compound	space group	system	method	longest distance from Al to its first shell of neighbours [Å]	mean transverse strain [%]
In2GaAlP4	Pm	-2% uniaxial strain along [010]	HSE06	2.432	0.501